Simulation summary

formula & space group & functional & electron density-of-states effective mass [m₀] & CB effective density of states at room temperature [per cm³] & energy offset of the second conduction band from the first [eV] & m_h* [m₀] & m_dh* [m₀] & effective valence band density of states (300 K) [per cm³] \\
\hline
KCdAsCl₆ & P312 & r2SCAN+rVV10 & 2.4 & 9.1e+19 & 0.28 & 8.8 & 11 & 9e+20 \\